Within r2SCAN+rVV10, RbHf2Se4 in No. 12 is found to have a calculated VBM–CBM gap of 0.00 eV.